Computed values

formula; space group; functional; remark; K/μ; longitudinal wave speed cL [km s⁻¹]; transverse sound velocity [km s⁻¹]; average acoustic velocity [km s⁻¹]; TD [K]; amorphous limit of the lattice thermal conductivity [W m-1 K-1]
RuHoGe; Pnma, #62; r2SCAN meta-GGA; metallic, and in good metals electrons carry most of the heat; 2.60; 4.49; 2.26; 2.54; 287; 0.72
monoclinic InKRb2F6; -; r2SCAN meta-GGA; -; 2.81; 3.77; 1.85; 2.08; 233; 0.59
K2FeC4O4; Fddd; r2SCAN meta-GGA; -; 2.97; 3.88; 1.87; 2.10; 245; 0.65
IrRu4Ni; Amm2, #38; r2SCAN meta-GGA; metallic, and in good metals electrons carry most of the heat; 1.98; 6.29; 3.46; 3.85; 485; 1.3
Al9Ir3Gd2; Cmcm, #63; r2SCAN meta-GGA; metallic, and in good metals electrons carry most of the heat; 1.54; 5.67; 3.34; 3.71; 432; 1.1
Co5Mo; P-62m, #189; r2SCAN meta-GGA; metallic, and in good metals electrons carry most of the heat; 2.39; 6.02; 3.12; 3.49; 463; 1.4